Calculated properties

With r2SCAN meta-GGA, we obtain for BaNi2Rh in R-3m, rhombohedral an interband ε2 (0.5 eV) of 37, an interband ε2 (0.75 eV) of 41, an interband ε2 (1 eV) of 63, an interband ε2 (1.25 eV) of 32, an interband ε2 (1.5 eV) of 21 and an interband ε2 (2 eV) of 14.
Calculations on Cu2CdGeTe2Se2 in Fmm2, orthorhombic with HSE06 hybrid DFT yield a theoretical band gap of 0.60 eV.
Calculations on epsilon-Ag3Sn with r2SCAN meta-GGA yield a colour CIELAB (L*) of 85, a colour CIELAB (a*) of -1 and a colour CIELAB (C*) of 3.
With DSH+SOC, we obtain for Ba2AuO2Cl in R-3m, rhombohedral ((11-20) plane strained biaxially by +1%) a theoretical smallest direct gap of 5.026 eV.
Calculations on CuTiTe2 in P2_1/m, monoclinic with r2SCAN meta-GGA yield a site moments (Ti) of 0.90 μB.
With r2SCAN+rVV10, we obtain for a film of aluminum nitride (10-10) (P6_3mc) on zinc oxide (10-10) (P6_3mc) a work of separation of 3.75 J/m², a shortest distance across of 1.83 Å and an interface dipole of 0.0255 eV.
With r2SCAN+rVV10 with HSE06 band edges, we obtain for a Te-site vacancy in CdZnTe2 in P-4m2, tetragonal (at the chemical potential limit most favorable to the defect) a formation energy with Fermi level at valence band top (charge +2) of 0.51 eV, a formation energy with Fermi level at valence band top (charge +1) of 1.46 eV, a formation energy with Fermi level at valence band top (charge 0) of 1.62 eV, a formation energy with Fermi level at valence band top (charge -1) of 3.44 eV, a formation energy with Fermi level at valence band top (charge -2) of 4.79 eV and a formation energy with Fermi level at valence band top (charge -3) of 7.37 eV.
With r2SCAN meta-GGA, we obtain for Mg8Rh2Cu in C2/m, monoclinic a permittivity at 633 nm (ε1) of -6.3 and a permittivity at 633 nm (ε2) of 18.
With r2SCAN meta-GGA, we obtain for Sc2Mg2Cu3 in R-3m, rhombohedral a colour CIELAB (L*) of 77, a colour CIELAB (a*) of 1, a colour CIELAB (b*) of 10 and a colour CIELAB (C*) of 10.
With r2SCAN+rVV10, we obtain for an In2TiS5(131) slab in C2/m, monoclinic a surface energy of 0.44 J/m2.
With r2SCAN meta-GGA, we obtain for YZr2Al6 in P6/mmm, hexagonal a wavelength (dip in reflectance) of 480 nm and a reflectance (dip in reflectance) of 46 %.
Calculations on HfMnNiAl5 in I4mm with r2SCAN meta-GGA yield a log moment slope with log volume of 1.24 and a hydrostatic bulk modulus of 119 GPa.
Calculations on La3YSc4O12 in Pm, monoclinic with r2SCAN meta-GGA yield a powder d of 0.43 pm/V, a largest d with pump and harmonic polarised alike of 0.86 pm/V and a Miller ratio of 0.010 pm/V.
With HSE06 hybrid DFT, we obtain for the 2p3/2 core orbital of phosphorus in Mg2SnGeP4 in I-4, tetragonal a binding energy from the valence band top of 127.50 eV.
Calculations on p-type carriers in holmium trihydroxide (Ho(OH)3) in P6_3/m, hexagonal with r2SCAN + SOC yield a highest power factor over relaxation time (300 K) of 5.0 ×10¹⁰ W/(m K² s), a highest power factor over relaxation time (600 K) of 17 ×10¹⁰ W/(m K² s) and a highest power factor over relaxation time (900 K) of 28 ×10¹⁰ W/(m K² s).
With HSE06 + SOC, we obtain for p-type carriers in silicon(IV) oxide (SiO2) in C222_1, orthorhombic a Seebeck coefficient at 300 K (doping 1e+18 per cm³) of 695 μV/K, a Seebeck coefficient at 300 K (doping 1e+19 per cm³) of 496 μV/K, a Seebeck coefficient at 300 K (doping 1e+20 per cm³) of 298 μV/K and a Seebeck coefficient at 300 K (doping 1e+21 per cm³) of 109 μV/K.